DFT results

We ran vdW-DF2 on orthorhombic ZrNAt (space group Pmmn) and found that its mean electron mass is 0.47 electron masses.

When rhombohedral BaCaAsI (space group R3m) is calculated with r2SCAN+rVV10, the mean electron mass is 0.46 electron masses.

We ran DFT-PBEsol on GeSi5 (space group P2/c) (remark: doubtful) and found that its mean electron mass is 0.28 electron masses.

When Sr2YCu2AlO7 (space group Ima2) is calculated with DFT (r2SCAN), the mean electron mass is 1.00 electron masses.